## VW (space group Fd-3m, cubic), on the lattice of TaW
PBEsol+DMFT results
γel: 7.698 mJ/(mol K²)

## LaCuO3 (space group Pm-3m, cubic), at 8 GPa
PBEsol+DMFT results
γel: 3.235 mJ/(mol K²)

## Co4NiAg3 (space group R-3m, rhombohedral)
PBEsol+DMFT results
γel: 379.68 mJ/(mol K²)

## ScNiP (space group Pnma, orthorhombic), (100) surface, 9.4 Å film
PBEsol+DMFT results
γel: 3.120 mJ/(mol K²)

## ordered ZrW0.5Mo0.5S4 (space group Pmm2, orthorhombic)
PBEsol+DMFT results
γel: 7.746 mJ/(mol K²)

## Nb2NiAs (space group P21/m)
PBEsol+DMFT results
γel: 6.712 mJ/(mol K²)

## PtSnMoS6 (space group P3m1, trigonal)
PBEsol+DMFT results
γel: 6.885 mJ/(mol K²)

## CoNi5 (space group P-62m, hexagonal), -2% biaxial strain in the (0001) plane
PBEsol+DMFT results
γel: 131.04 mJ/(mol K²)

## Ta3Mn8Mg (space group P3m1, trigonal)
PBEsol+DMFT results
γel: 47.28 mJ/(mol K²)

## Ti2Ta2C3 (space group P-1, triclinic)
PBEsol+DMFT results
γel: 4.557 mJ/(mol K²)

## NbPt2SSe5 (space group Cm)
PBEsol+DMFT results
γel: 11.727 mJ/(mol K²)

## Ni4Pt4Cu (space group I4/mmm, tetragonal)
PBEsol+DMFT results
γel: 75.843 mJ/(mol K²)